Computed values

* Cu3TaS4(110) deposited on BiFeO3(11-20): r²SCAN+rVV10 shortest film–substrate distance 1.89 Å
* CoSi(110) deposited on InGaSb2(100) [zincblende (110)]: r²SCAN+rVV10 shortest film–substrate distance 2.55 Å, interface dipole potential step ΔV 0.920 eV
* Ag(111) deposited on Cu2GeS3(010): r²SCAN+rVV10 shortest film–substrate distance 2.51 Å, interface dipole potential step ΔV -0.56 eV
* RuO2(100) deposited on ZrSiO4(100), lattice match 3: r²SCAN+rVV10 shortest film–substrate distance 2.06 Å, interface dipole potential step ΔV 0.238 eV
* Au(111) deposited on CdBr2(0001) [4H polytype]: r²SCAN+rVV10 shortest film–substrate distance 3.21 Å, interface dipole potential step ΔV 0.59 eV
* PdCu3(100) deposited on rhombohedral CuAlO2(01-12): r²SCAN+rVV10 shortest film–substrate distance 2.06 Å, interface dipole potential step ΔV 0.515 eV
* Pnma Cr3C(010) on Fm-3m Be2C(111): r²SCAN+rVV10 shortest film–substrate distance 2.15 Å, interface dipole potential step ΔV 1.74 eV
* NbC(100) deposited on InGaZnO4(11-20): r²SCAN+rVV10 shortest film–substrate distance 2.07 Å, interface dipole potential step ΔV -0.56 eV
* ZrN(100) deposited on Bi2Te3(0001): r²SCAN+rVV10 shortest film–substrate distance 3.12 Å
* MgAl2O4(100) deposited on ThOS(001): r²SCAN+rVV10 shortest film–substrate distance 2.25 Å
* Ti3Se4(10-10) deposited on BaNbO3(110): r²SCAN+rVV10 shortest film–substrate distance 1.88 Å
* Ta(100) deposited on CaPtF6(11-20): r²SCAN+rVV10 shortest film–substrate distance 1.95 Å, interface dipole potential step ΔV -1.97 eV